Compound	Space group	Functional	Remark	Result
Cs2Se	Fm-3m	AM05	-	conventional cell volume 598.7 Å³; number of formula units Z 4; volume per atom 49.89 Å³
MoReSe$_{4}$	P$\bar{6}$m2	rVV10	-	unit cell volume 127.6 Å³; number of formula units Z 1
GeSe$_{2}$	P4$_{1}$2$_{1}$2	DFT (PBEsol)	-	volume of the conventional unit cell 315.0 Å³; number of atoms in the cell 12; volume per atom 26.25 Å³
ordered Ga$_{0.5}$Al$_{0.5}$Sb	P$\bar{4}$m2	PET-OMat-S (machine-learned potential)	-	volume of the conventional unit cell (4 atoms) 120.5 Å³
Ni$_{3}$Zn	I4/mmm	SevenNet-l3i5 (machine-learned potential)	-	unit cell volume (Z = 4) 182.3 Å³
TlGaTi$_{2}$S$_{6}$	Pmm2	DFT (PBEsol)	doubtful	volume of the unit cell (Z = 1) 227.1 Å³
AlB2-type ZrB$_{2}$	-	vdW-DF3-opt2	-	unit cell volume (3 atoms) 30.57 Å³; volume per atom 10.19 Å³
VGaAl$_{2}$	I4/mmm	r2SCAN+rVV10	-	conventional cell volume 229.8 Å³; number of formula units Z 4; volume per atom 14.36 Å³
PbTi2SnO6	R3m	HSE06 hybrid DFT	-	unit cell volume (hexagonal axes, 30 atoms) 376.1 Å³
K$_{3}$TaTe$_{4}$	I$\bar{4}$3m	r2SCAN+rVV10	-	volume of the conventional unit cell (Z = 2) 605.3 Å³; volume per atom 37.83 Å³
ScFeAl2	P4/mmm	r2SCAN meta-GGA	-	volume of the conventional unit cell (4 atoms) 63.51 Å³
ScAl	Cmcm	DFT (PBE)	-	unit cell volume 161.9 Å³; number of atoms in the cell 8
Al$_{4}$BP$_{5}$	R3m	PET-OMAD-S (machine-learned potential)	-	volume of the conventional unit cell (hexagonal axes, 30 atoms) 559.8 Å³
ordered Ba$_{0.5}$Sr$_{0.5}$Zr$_{0.5}$Ti$_{0.5}$O$_{3}$	P4/nmm	DFT (PBEsol)	-	unit cell volume 263.6 Å³; number of atoms in the cell 20; volume per atom 13.18 Å³
ZrMoO$_{4}$	I4$_{1}$/amd	DFT (PBEsol)	-	volume of the conventional unit cell (24 atoms) 247.6 Å³
W$_{2}$IrRh$_{5}$	Amm2	PET-OMat-S (machine-learned potential)	-	unit cell volume (Z = 2) 230.1 Å³
Rb$_{2}$BaThS$_{4}$	P2/m	r2SCAN+D3(BJ)-ATM+SOC	-	unit-cell volume 254.7 Å³; number of formula units Z 1
YAl$_{2}$GaN$_{4}$	Cmmm	PET-MAD-S 1.6 (machine-learned potential)	-	cell volume V (16 atoms) 163.7 Å³
Hg$_{2}$MgO$_{3}$	Cmc2$_{1}$	SevenNet-l3i5 (machine-learned potential)	-	unit-cell volume (24 atoms) 387.8 Å³
β-GaS	P6$_{3}$/mmc	PBE+D3(BJ)	-	conventional cell volume (Z = 4) 171.8 Å³
cubic perovskite SrNbO$_{3}$	Pm$\bar{3}$m	rSCAN	-	cell volume V 65.61 Å³; number of formula units Z 1; volume per atom 13.12 Å³
Y$_{4}$Ag$_{3}$Zn	Pmm2	r2SCAN meta-GGA	-	conventional cell volume 194.9 Å³; number of formula units Z 1
YScN$_{2}$	P4/mmm	r2SCAN meta-GGA	-	volume of the conventional unit cell 52.52 Å³; number of formula units Z 1; volume per atom 13.13 Å³
K2FeGe3Se8	P21	RPBE	it relaxed far from the starting structure	conventional cell volume 1953 Å³; number of formula units Z 4
TaNbO5	C2/m	r2SCAN meta-GGA	-	cell volume V (28 atoms) 387.6 Å³
Mg2Cd3S5	I-4m2	r2SCAN meta-GGA	-	unit cell volume 484.9 Å³; number of atoms in the cell 20; volume per atom 24.25 Å³
SrLa23V7BO48	Pm	HSE06 hybrid DFT	-	volume of the unit cell 1263 Å³; number of atoms in the cell 80; volume per atom 15.79 Å³
αII-VO(PO$_{4}$)	-	r2SCAN+rVV10	-	unit cell volume 157.6 Å³; number of formula units Z 2; volume per atom 11.26 Å³
Pd$_{12}$NiSn$_{3}$	P4/mmm	DFT (PBEsol)	-	cell volume (Z = 1) 242.7 Å³; volume per atom 15.17 Å³
D019 TiAl$_{3}$	-	DFT-LDA	-	cell volume 120.5 Å³; number of atoms in the cell 8; volume per atom 15.07 Å³
Cu$_{2}$ZnZrS$_{4}$	I$\bar{4}$2m	PET-MAD-S 1.6 (machine-learned potential)	-	unit-cell volume (Z = 2) 316.6 Å³
ZnCdSi$_{2}$As$_{4}$	C2	r2SCAN meta-GGA	-	unit cell volume 363.3 Å³; number of formula units Z 2